Crystal, Functional, Remark, Result
orthorhombic Te2SO7 (010) deposited on cubic BAs (110), r²SCAN+rVV10, -, work of separation 0.31 J/m²; shortest distance across 1.44 Å; interface dipole 1.71 eV
"cubic BaF2 (110) deposited on tetragonal CuGaSe2 (101), fit 2", r²SCAN+rVV10, -, work of separation 0.503 J/m²; shortest distance across 1.85 Å; interface dipole -2.05 eV
"orthorhombic Nb5B6 (010) deposited on fcc Cu (111), fit 4", r²SCAN+rVV10, -, work of separation 3.77 J/m²; shortest distance across 2.48 Å; contact potential -0.846 eV
trigonal Sb2Te (0001) deposited on cubic ZrN (100), r²SCAN+rVV10, -, work of separation 0.960 J/m²; shortest distance across 3.02 Å; contact potential 2.05 eV
Al3Sc (111) bonded to Mo2B (101) (CuAl2 structure), r²SCAN+rVV10, this method failed its lab check, work of separation 3.75 J/m²; work of adhesion (at most twice the metal's surface energy) 3.00 J/m²; contact angle 0 degrees
"F-43m ZnTe(110) on I4/mmm La2O2Te(103), fit 2", r²SCAN+rVV10, -, work of separation 0.601 J/m²; shortest distance across 2.00 Å; interface dipole 1.55 eV
tetragonal SnO (001) deposited on cubic SrZrO3 (100), r²SCAN+rVV10, -, work of separation 0.431 J/m²; shortest distance across 3.34 Å; interface dipole 0.375 eV
spinel ZnCr2O4 (100) deposited on rhombohedral Ba2NF (10-14), r²SCAN+rVV10, -, work of separation 2.02 J/m²; shortest distance across 1.75 Å; interface dipole 3.73 eV
tetragonal AlInAs2 (001) [zincblende (100)] deposited on monoclinic Ga2O3 (100), r²SCAN+rVV10, -, work of separation 0.617 J/m²; shortest distance across 2.26 Å; interface dipole 0.137 eV
tetragonal Cs2HgO2 (101) deposited on monoclinic Bi2In4S9 (100), r²SCAN+rVV10, -, work of separation 0.38 J/m²; shortest distance across 2.07 Å; interface dipole -2.10 eV
Pb(001) on Ta-ended TaN(0001) (ε-TaN structure), r²SCAN+rVV10, -, work of separation 2.97 J/m²; work of adhesion (at most twice the metal's surface energy) 0.933 J/m²; contact angle 0 degrees; spacing 2.08 Å
P-6m2 WN(10-10) on Fd-3m TiW(100) [bcc (100)], r²SCAN+rVV10, -, work of separation 3.68 J/m²; shortest distance across 1.95 Å; contact potential 1.19 eV
orthorhombic GeSe (100) deposited on trigonal PtS2 (0001), r²SCAN+rVV10, -, work of separation 0.352 J/m²; shortest distance across 3.17 Å; interface dipole -0.307 eV
fcc Rh (111) deposited on cubic PdCu3 (111), r²SCAN+rVV10, -, work of separation 4.15 J/m²; shortest distance across 2.62 Å; contact potential 0.381 eV
P63/mmc TlInS2(0001) on Pmc21 AlInN2(110) [wurtzite (10-10)], r²SCAN+rVV10, -, work of separation 0.480 J/m²; shortest distance across 2.66 Å; interface dipole -0.401 eV
cubic ScAl3 (100) deposited on cubic ZnS (110), r²SCAN+rVV10, this method failed a lab check: work of separation, work of separation 1.18 J/m²
"hexagonal Ti5Si3 (10-10) deposited on fcc Al (100), fit 3", r²SCAN+rVV10, -, work of separation 3.47 J/m²; shortest distance across 2.42 Å; contact potential -0.636 eV
Sn (100) bonded to Zr-terminated ZrB2 (0001) (aluminium diboride structure), r²SCAN+rVV10, -, work of separation 3.26 J/m²; work of adhesion (at most twice the metal's surface energy) 1.19 J/m²; contact angle 0 degrees; spacing 2.47 Å
monoclinic As2S3 (010) deposited on rhombohedral InGaZnO4 (11-20), r²SCAN+rVV10, -, work of separation 0.512 J/m²; shortest distance across 1.77 Å; interface dipole 0.442 eV
"Fm-3m PbTe(100) on Cmce Ba5Sb4(001), fit 2", r²SCAN+rVV10, -, work of separation 0.695 J/m²; shortest distance across 3.18 Å; interface dipole 1.75 eV
cubic MgS (100) deposited on cubic Si (100), r²SCAN+rVV10, -, work of separation 0.523 J/m²; shortest distance across 2.32 Å; interface dipole -1.65 eV
tetragonal Pb2ZrTiO6 (110) [perovskite (100)] deposited on cubic CdS (100), r²SCAN+rVV10, -, work of separation 1.05 J/m²; shortest distance across 2.18 Å; interface dipole -0.279 eV
P63/mmc GaS(0001) on P-3m1 SrMg2Sb2(0001), r²SCAN+rVV10, -, work of separation 0.25 J/m²; shortest distance across 3.03 Å; interface dipole -0.14 eV
rhombohedral GeSb2Te4 (0001) deposited on zinc-blende ZnTe (111)B, r²SCAN+rVV10, -, work of separation 0.38 J/m²; shortest distance across 2.69 Å; interface dipole -1.28 eV